Computed values

PBE gives AlNbC2 in R-3m a conventional cell volume (hexagonal axes, 12 atoms) of 126.7 Å³.